Calculated properties

* cubic CsTcF$_6$ (space group Fm-3m): rVV10 unit-cell volume (32 atoms) 912.9 Å³
* orthorhombic Nd$_2$SmPa$_3$O$_{12}$ (space group Fddd): DFT (r2SCAN) conventional cell volume (144 atoms) 1950 Å³